- Ga₃IrO₆ (No. 11): r²SCAN formation energy -1.7 eV per atom
- Sb₃Se₂ (No. 166): PET-OMAD-S (machine-learned potential) formation energy -0.2 eV per atom
- BaAsO3 (R3m): MACE-MPA-0 (machine-learned potential) formation energy -1.9 eV per atom
- cesium tetrafluoroaurate (No. 123): RPA@r²SCAN formation energy -1.6 eV per atom